Computed values

intermetallic RhCo₃Ni₂ (space group P3m1) was studied in PBEsol+SOC (remark: another spin order may be lower), where its magnetic moment per formula unit equals 6.73 μB.
Within r2SCAN+rVV10, intermetallic Pt₅Ni₄Co (space group P4/mmm) (remark: another spin order may be lower) is found to have a net moment of 7.37 μB/formula unit.
Within HSE06 hybrid DFT, AsBe₂P₃Si₂ (space group C2) is found to have a magnetic moment per formula unit of 0.00 μB.
Within r2SCAN meta-GGA, Mg3InN (space group Pm-3m) is found to have a total spin moment of 0.00 μB per formula unit.
Within r2SCAN meta-GGA, BiC₉Ti₁₀ (space group P3m1) is found to have a net moment per formula unit of 0.00 μB.
Within r2SCAN+rVV10, Li₂SrS₂ (lithium strontium sulfide) (space group P-3m1) is found to have a total magnetic moment per formula unit of 0.00 μB.
Within r2SCAN+U, Sr₄MnSn₃O₁₂ (strontium manganese tin oxide) (space group Im-3m) is found to have a magnetic moment per formula unit of 0.00 μB.
Within r2SCAN meta-GGA, BIn₂O₁₂P₃ (space group P6₃/m) is found to have a net magnetic moment of 0.00 μB per formula unit.